DFT results

With GAM, we obtain for the (110) surface of DyPd2In (space group Fm-3m) (4.7 Å film) a specific surface energy of 0.7 J/m².
Calculations on the HgBa2O2Br2 (010) surface (space group C2/m, #12) (8.5 Å film) with MACE-MPA-0+D3(BJ) (machine-learned potential) yield a specific surface energy of 0.6 J/m².